When ordered TlI0.5Cl0.5 [Amm2] is calculated with optB88-vdW (remark: doubtful: it includes the strain energy of another functional's geometry), the formation enthalpy is -1.0 eV atom⁻¹.

When SrMgH4 [Cmc21] is calculated with r2SCAN meta-GGA (remark: signs depend on the cell's orientation), the piezoelectric charge coefficient d15 is -1.7 pC/N, the piezoelectric charge coefficient d24 is 7.7 pC/N, the piezoelectric charge coefficient d31 is 9.6 pC/N, the piezoelectric charge coefficient d32 is 2.9 pC/N and the piezoelectric charge coefficient d33 is -19.3 pC/N.

We ran r2SCAN meta-GGA on CuScW2O8 [P-1] and found that its mean vibrational wavenumber of the Cu sublattice is 138 cm⁻¹, its mean vibrational wavenumber of the Sc sublattice is 237 cm⁻¹, its mean vibrational wavenumber of the W sublattice is 194 cm⁻¹ and its mean vibrational wavenumber of the O sublattice is 465 cm⁻¹.

We ran HSE06 hybrid DFT on an ordered Mg0.25Zn0.75S(010) slab [Cm] (3.8-Å-thick slab) and found that its average distance from each atom to its closest neighbor is 2.272 angstrom, its slab thickness d between the centres of the outermost atoms is 2.499 angstrom and its smallest interatomic separation is 2.255 angstrom.

We ran PBEsol + spin-orbit coupling on SrLaPt2As2 [P-3m1] and found that its λep is 0.33, its relative contribution of the three lowest phonon branches to λ is 29 %, its Tc is 0.00 K, its anisotropic superconducting transition temperature is 0.00 K, its phonon-enhanced Sommerfeld coefficient is 5.3 mJ/(K² mol of formula units) and its DOS at EF summed over both spin channels is 0.28 per eV per atom.

When Ti3AuZn2 [P4mm] is calculated with PET-OMat-S (machine-learned potential), the single-crystal elastic constant C44 is 81.19 GPa and the VRH Poisson's ratio is 0.351.

We ran HSEsol on PbSiGe2 [C2/m] ([010] axis strained uniaxially by +3%) and found that its DOS within ~0.2 eV of EF is 0.022 states/eV per atom.

When Ca2CoSi2O7 [P-421m] is calculated with r2SCAN+U and HSE06, the highest thickness-shear piezoelectric coupling K² is 1.0 %, the largest effective e31 of a substrate-clamped film is 0.23 C m⁻² and the maximum piezoelectric energy-harvesting figure of merit (FOM) is 0.5 GPa.

When HfAgB [Cmcm] is calculated with r2SCAN meta-GGA, the L* is 73, the color coordinate a* is 4, the b* is 3 and the chroma C* is 5.

We ran r2SCAN meta-GGA on ZrAuGe2 [I4/mmm] (remark: metallic, and in good metals electrons carry most of the heat) and found that its B/G ratio is 2.29, its vl is 4.43 km/s, its transverse sound velocity is 2.33 km/s, its average speed of sound is 2.60 km/s, its θD is 295 K and its minimum phonon thermal conductivity is 0.73 W m-1 K-1.

We ran r2SCAN meta-GGA on Hf4C3 [Cmmm] and found that its magnetic moment per atom is 0.0 Bohr magnetons per atom.

We ran HSE06 + spin-orbit coupling on electron transport in GeAs2Se4 [R-3m] and found that its thermopower S with 1e+18 carriers/cm³ at 300 K is -359 uV/K, its thermopower S with 1e+19 carriers/cm³ at 300 K is -200 uV/K, its thermopower S with 1e+20 carriers/cm³ at 300 K is -87 uV/K and its thermopower S with 1e+21 carriers/cm³ at 300 K is -53 uV/K.

When an ErBiO3(11-23) slab [R3c] is calculated with r2SCAN meta-GGA (remark: perhaps lowered by a distortion), the surface formation energy is 1.0 J/m2.

When a cubic NaCl (100)/cubic MgS (100) stack is calculated with r2SCAN+rVV10 with HSE06 band edges, the Ev(NaCl) - Ev(MgS) is -1.70 eV and the Ec(NaCl) - Ec(MgS) is 1.15 eV.

When Ni2Co3Pd [P-6m2] (-1.5% biaxial strain parallel to (11-20), zero out-of-plane strain) is calculated with HISS (remark: doubtful: the cell isn't fully relaxed), the magnetic moment per atom is 1.3 Bohr magnetons per atom.

We ran r2SCAN+rVV10 on LaCrCl2F4 [I4/mmm] (+2% biaxial strain parallel to (001), zero out-of-plane strain) and found that its magnetic moment per atom is 0.4 Bohr magnetons per atom.

When Ba2Au4In3Sb [P-4m2] is calculated with r2SCAN meta-GGA, the Ba 5d partial density of states at the Fermi level per eV per Ba atom is 0.77, the Au 5d partial density of states at the Fermi level per eV per Au atom is 0.12, the In 5s partial density of states at the Fermi level per eV per In atom is 0.086, the In 5p partial density of states at the Fermi level per eV per In atom is 0.90, the Sb 5s partial density of states at the Fermi level per eV per Sb atom is 0.14 and the Sb 5p partial density of states at the Fermi level per eV per Sb atom is 0.44.

We ran r2SCAN+rVV10 on Tl4HgI6 [P4/mnc] and found that its incompressibility is 20 GPa.

We ran DSH on Te4AsP3I4 [P3m1] and found that its calculated bandgap energy is 1.2 eV.

When BaVN2 [Cmce] is calculated with r2SCAN + spin-orbit coupling (remark: The undoped crystal's own electrons and holes change the coefficient by 10 μV/K or more up to 10¹⁸ per cm³ at 300 K, up to 10²⁰ at 600 K and up to 10²¹ at 900 K, and the second set's often at heavier doping and lower temperature too. Those values, of which some even have their sign reversed, hang on the gap, and on giving electrons and holes the same relaxation time. r2SCAN usually makes a gap too narrow), the σ/τ at zero doping and T = 300 K is 0.0076 ×10¹⁸ per Ω m s, the σ/τ at zero doping and T = 600 K is 0.43 ×10¹⁸ per Ω m s and the σ/τ at zero doping and T = 900 K is 1.9 ×10¹⁸ per Ω m s.

When Na5AmO6 [C2/m] (at 300 K) is calculated with r2SCAN meta-GGA, the 50% quantile of the κL-weighted phonon frequency distribution is 69 cm⁻¹ and the 90% quantile of the κL-weighted phonon frequency distribution is 478 cm⁻¹.

When an Y2MgGe2(001) slab [P4/mbm] (terminated by MgGe2 over 2 Y) is calculated with r2SCAN meta-GGA, the work function is 4.3 eV.

When MoCrGa [I4mm] is calculated with r2SCAN meta-GGA, the Ga 4p electron count per atom (filled states) is 2.3 and the EF-referenced center of mass of the occupied Ga 4p partial DOS is -3.57 eV.

When a S vacancy (V_S) in YCuTeS [P21/c] (optimal growth conditions for forming the defect) is calculated with r2SCAN with HSE06 band edges (remark: further charges may be stable), the ΔHf (EF = E_VBM + Eg/2) is 2.35 eV.